{"formula": "SBr3Cl", "sg": "Pmn21", "xc": "r2SCAN+rVV10", "mean electron effective mass [m_e]": 1.80}